Calculations on C14H32Br6P2Se (P-1) with r²SCAN+rVV10 yield a B/G ratio of 2.34, a v_l of 3.16 km/s, a v_t of 1.65 km/s, a mean sound velocity v_m of 1.84 km/s, a Debye temperature of 246 K and a κ_L,min of 0.72 W/(m·K).
With r²SCAN+rVV10, we obtain for ZrNCl (zirconium chloronitride) (R-3m) a B/G ratio of 2.07, a v_l of 4.48 km/s, a v_t of 2.43 km/s, a mean sound velocity v_m of 2.71 km/s, a Debye temperature of 312 K and a κ_L,min of 0.78 W/(m·K).
With DFT (r2SCAN), we obtain for GaAuAgMg (F-43m) (remark: metallic, and in good metals electrons carry most of the heat) a B/G ratio of 4.42, a v_l of 3.55 km/s, a v_t of 1.48 km/s, a mean sound velocity v_m of 1.68 km/s, a Debye temperature of 195 K and a κ_L,min of 0.55 W/(m·K).
With DFT (r2SCAN), we obtain for Co2V4N (Fd-3m) (remark: metallic, and in good metals electrons carry most of the heat) a B/G ratio of 1.95, a v_l of 7.54 km/s, a v_t of 4.16 km/s, a mean sound velocity v_m of 4.63 km/s, a Debye temperature of 617 K and a κ_L,min of 1.8 W/(m·K).